Simulation summary

Within r2SCAN shifted to the HSE06 gap, PdSc3O6 [R-3] is found to have an ordinary refractive index at 589 nm of 2.35 and a n (E ∥ c, λ = 589 nm) of 2.38.
Zr₄FeGa [P4/mcc] was studied in r²SCAN, where its electric field gradient Vzz at Ga equals 6.72 ×10²¹ V/m², its ηQ(Ga) equals 0.00, its size of the Ga NMR quadrupolar coupling CQ equals 27.8 MHz and its highest Ga NQR frequency equals 13.9 MHz.
A tantalum–oxygen defect pair (Ta_Zr–Oᵢ) in monoclinic ZrO₂ was studied in HSE06 (remark: Ta_Zr–O_i(+1) is lower with its parts further apart), where its E(+1/+2) - E_VBM equals 1.01 eV, its E_CBM - E(+1/+2) equals 4.20 eV, its E(−1/+1) - E_VBM equals 2.15 eV and its E_CBM - E(−1/+1) equals 3.06 eV.
A (001)-oriented surface of OsIr₂ [Cmcm] was studied in RPBE, where its Ead of N using RPBE equals -0.10 eV, its Ead of O using RPBE equals 0.69 eV and its RPBE adsorption energy difference E_ads(N) − E_ads(O) equals -0.79 eV.
Mn₂Fe₂PdNi₃ [P4/mmm] was studied in PBEsol, where its K0 equals 176 GPa.
Ta₂W₄Ti [R-3m] was studied in HSE06 (remark: doubtful: it includes the strain energy of another functional's geometry), where its E_f equals 0.0 eV per atom.
VAu₃ [P6₃/mmc] was studied in SevenNet-0 (machine-learned potential), where its E_f equals 0.0 eV per atom.
Within r2SCAN+rVV10, Ba₃PtP [P2₁/c] is found to have a total ms (with SOC) of 0.66 μB per formula unit.
Sn-119 Moessbauer spectrometry of La₂Ni₄SnP₃ [P-4m2] was studied in r²SCAN, where its Sn isomer shift δ (vs. CaSnO₃ or SnO₂) equals 1.96 mm/s, its QS(Sn) equals 2.16 mm/s, its electric field gradient Vzz at Sn equals -26.1 ×10²¹ V/m² and its ηQ(Sn) equals 0.00.
V₅MoRu₂ [I4/mmm] was studied in r²SCAN, where its K0 equals 250 GPa.
CrIr3 [Pm-3m] was studied in HSE06 (remark: doubtful), where its computed band gap Eg equals 0.0 eV.
Within r²SCAN, BaAg₄Si₂ [Cmmm] is found to have a ρλ product along the least favorable axis of 16.7 ×10⁻¹⁶ Ω m².
CaFe₂(P₂O₇)₂ [P-1] was studied in r2SCAN+U, where its net magnetization equals 0.0 Bohr magnetons per atom.
Within r²SCAN, Pd₃In [Pmmn] is found to have an average Bader volume per Pd atom of 16.4 Å³ and an average Bader volume per In atom of 14.7 Å³.
Within r2SCAN+rVV10, cubic Si(110) on a tetragonal CuGaS₂(110) substrate is found to have a work of separation W_sep of 2.19 J/m², a d_min (film–substrate) of 2.22 angstrom and an interfacial dipole energy of 0.302 eV.
Within r2SCAN+rVV10, RbMgScBr₆ [P-31c] is found to have an average frequency weighted by the Rb partial VDOS of 70 cm-1, an average frequency weighted by the Mg partial VDOS of 218 cm-1, an average frequency weighted by the Sc partial VDOS of 215 cm-1 and an average frequency weighted by the Br partial VDOS of 99 cm-1.
TaW₂Mo [F-43m] was studied in r²SCAN, where its interband contribution to ε2 at 0.5 eV equals 39, its interband contribution to ε2 at 0.75 eV equals 38, its interband contribution to ε2 at 1 eV equals 31, its interband contribution to ε2 at 1.25 eV equals 33, its interband contribution to ε2 at 1.5 eV equals 32 and its interband contribution to ε2 at 2 eV equals 20.
Na₂AgP [Cmcm] was studied in HSE06, where its computed smallest valence-to-conduction band separation at the same k-point equals 1.32 eV.
Mn6SiPo4 [I4/mmm] was studied in r2SCAN+rVV10, where its average volume per atom equals 26 A^3/atom.
Ac₂TeSF₂ [P-3m1] was studied in r²SCAN, where its m* of holes parallel to the (001) plane equals 0.77 m0 and its hole effective mass along the c axis equals 5.3 m0.
LaMg₃Ag₂ [C2/m] was studied in r²SCAN, where its electric field gradient Vzz at La equals 3.30 ×10²¹ V/m², its ηQ(La) equals 0.03, its size of the La NMR quadrupolar coupling CQ equals 16.4 MHz and its highest La NQR frequency equals 3.52 MHz.
Within HSE06, phosphorus on the aluminum site (PAl) in GaAl₄P₅ [Imm2] (Wyckoff 4d, x = 0, y = 0.4, z = 0) is found to have an E(+1/+2) - E_VBM of 1.34 eV, an E_CBM - E(+1/+2) of 0.94 eV, an E(0/+1) - E_VBM of 1.46 eV and an E_CBM - E(0/+1) of 0.81 eV.
Within r2SCAN+rVV10, the Ag(001)/N-ended Ti₃AlN(001) (antiperovskite type) interface is found to have a work of separation W_sep of 1.73 J/m², a work of adhesion (capped at twice the metal surface energy) of 1.73 J/m², a contact angle θ of 70 deg and an interface distance d_int of 2.33 angstrom.
Within r²SCAN, LaAg2BiO2S2 [P4mm] is found to have a Raman shift of the strongest line of 110 cm-1, a strongest Raman peak area as % of total spectral area of 27, a scattering efficiency of the strongest Raman-active phonon of 1800 ×10⁻⁹ per cm per sr, a Raman efficiency (total) of 6600 ×10⁻⁹ per cm per sr and an isotropic average of the electronic dielectric tensor of 7.83.